At the r2SCAN+rVV10 level, Na4Ba3As4 in Immm, no. 71 shows a cell volume of 605.7 Å³ and a number of formula units Z of 2.

At the GFN1-xTB (tight binding) level, In3P2As in P3m1 shows a cell volume of 162.2 Å³ and a number of atoms in the cell of 6.

At the r2SCAN+rVV10 level, rock-salt CaTe in Fm-3m, no. 225 shows a cell volume (Z = 4) of 256.9 Å³ and a volume per atom of 32.11 Å³.

At the PBEsol level, FePd2Cu in P4/mmm shows a cell volume (4 atoms) of 52.46 Å³.

According to r2SCAN, CaYSbS in P4/mmm, no. 123 has a cell volume (4 atoms) of 108.8 Å³ and a volume per atom of 27.19 Å³.

At the MACE-MPA-0 (machine-learned potential) level, TiNbAu8 in P4/m shows a cell volume of 176.0 Å³, a number of formula units Z of 1 and a volume per atom of 17.60 Å³.

At the PBE level, ordered In0.5Ga0.5As in P3m1, no. 156 shows a cell volume of 213.5 Å³, a number of atoms in the cell of 8 and a volume per atom of 26.69 Å³.

According to MEAM (force field), MnFeCo2Ni6 in Pm, no. 6 has a cell volume (10 atoms) of 112.1 Å³.

According to PBEsol, CsRbCaH4 in I4mm, no. 107 has a cell volume (Z = 2) of 300.5 Å³.

At the CHGNet 0.3.0+D3(BJ) (machine-learned potential) level, GaPO4 in C2/m, no. 12 shows a cell volume (Z = 4) of 268.9 Å³.

At the PBE+D3(BJ) level, B6N5Sb in Amm2, no. 38 shows a cell volume of 249.9 Å³ and a number of atoms in the cell of 24.

At the r2SCAN level, SrIrBN in P4/nmm, no. 129 shows a cell volume (Z = 2) of 114.7 Å³.

According to PBE, GeZnO2 in P3m1, no. 156 has a cell volume of 62.58 Å³, a number of atoms in the cell of 4 and a volume per atom of 15.65 Å³.

According to PBE+SOC, TaRe in Cmmm, no. 65 has a cell volume of 65.61 Å³ and a number of atoms in the cell of 4.

According to r2SCAN, LaRuAuGe2 in P4/nmm, no. 129 has a cell volume of 198.6 Å³ and a number of formula units Z of 2.

According to PET-OMat-S+D3(BJ) (machine-learned potential), In3GaSe3S in Pm, no. 6 has a cell volume of 218.4 Å³, a number of formula units Z of 1 and a volume per atom of 27.30 Å³.

According to PBEsol, ordered FeCo2Si1.5Ge0.5 in Pmm2, no. 25 has a cell volume (10 atoms) of 117.2 Å³ and a volume per atom of 11.72 Å³.

At the r2SCAN+rVV10 level, CsTlTeSe3 in Cmcm shows a cell volume of 907.2 Å³, a number of formula units Z of 4 and a volume per atom of 37.80 Å³.

According to PET-OMat-S (machine-learned potential), Mn2Ni3Ge in P63/mmc has a cell volume of 150.7 Å³ and a number of formula units Z of 2.

According to MACE-MPA-0 (machine-learned potential), NiPt2 in Fm-3m, no. 225 has a cell volume (12 atoms) of 192.3 Å³ and a volume per atom of 16.03 Å³.

According to r2SCAN, LaCo2Si in R-3m, no. 166 has a cell volume (hexagonal axes) of 222.6 Å³ and a number of atoms in the cell of 12.

According to r2SCAN, Pd3SnO8 in Pm, no. 6 has a cell volume of 292.1 Å³ and a number of formula units Z of 2.

According to PET-OMat-S (machine-learned potential), Y3GaAlN5 in R3m, no. 160 has a cell volume (hexagonal axes) of 464.3 Å³ and a number of atoms in the cell of 30.

According to PET-OMat-S (machine-learned potential), Au3TaSe4 in P-43m has a cell volume of 239.2 Å³, a number of formula units Z of 1 and a volume per atom of 29.91 Å³.

According to PBEsol, AlCu in P-6m2, no. 187 has a cell volume of 26.61 Å³ and a number of atoms in the cell of 2.

According to LDA, SrCaAuAg in Amm2 has a cell volume (Z = 2) of 208.5 Å³.

At the PBEsol level, TiSn3C4 in P3m1 shows a cell volume of 121.3 Å³, a number of atoms in the cell of 8 and a volume per atom of 15.16 Å³.

According to PBE, Cd2HgS2Se in P3m1 has a cell volume of 165.7 Å³, a number of formula units Z of 1 and a volume per atom of 27.61 Å³.

At the BEEF-vdW level, InSb2S4Cl in C2/m shows a cell volume of 847.4 Å³ and a number of atoms in the cell of 32.

At the TM level, Cs2TaBr4I2 in I4/mmm, no. 139 shows a cell volume of 651.1 Å³ and a number of formula units Z of 2.

According to r2SCAN, NbZr2C2 in Immm, no. 71 has a cell volume (10 atoms) of 147.4 Å³.

According to vdW-DF-cx, hausmannite (Mn3O4) has a cell volume of 304.9 Å³ and a number of atoms in the cell of 28.